DFT results

Formula	Space group	Functional	R(450 nm) [%]	R(550 nm) [%]	R(633 nm) [%]	R(650 nm) [%]
B18La2Sr	No. 123	r2SCAN	27	25	15	13
Ca3Ga2Si4	No. 12	r2SCAN	44	28	32	34
AgY3	No. 62	r2SCAN	56	57	57	57
Ag2Pd3Se6	No. 12	r2SCAN	59	63	64	64
Zr2TiCu	P4/mmm	r2SCAN	53	61	69	70
Ag3Ba2In	No. 8	r2SCAN	50	58	60	59
SrIn2Ga2	I4/mmm	r2SCAN	61	54	58	60
Sc4Ru3Si	P4/mmm	r2SCAN	44	46	51	52
NP2Zr6	No. 12	r2SCAN	51	52	52	52
Hf2NbB6	P6/mmm	r2SCAN	47	47	46	47
AgPd2Zn3	No. 123	r2SCAN	47	66	79	81
InMg2NbRh4	No. 123	r2SCAN	53	54	55	55
SrCu2Zn10	Fmmm	r2SCAN	71	72	73	73
AlS2SeY4	No. 10	r2SCAN	37	40	45	46
Zr3Nb	Cmcm	r2SCAN	56	60	63	63
As4P3SY8	No. 166	r2SCAN	34	35	36	36
Ca2MgAg4Zn3	P-4m2	r2SCAN	80	82	83	83
IrMnZn2	No. 139	r2SCAN	57	51	48	48
Al2MgNi2	No. 127	r2SCAN	53	57	60	59
Ta6Nb5Al	Immm	r2SCAN	49	54	64	67
Fe2Si2U	No. 139	r2SCAN	45	51	51	51
AgAu2Zn	No. 71	r2SCAN	58	72	82	83
Al11Ti5	No. 99	r2SCAN	54	55	55	56
Cu2La3Sn4	No. 12	r2SCAN	44	44	48	49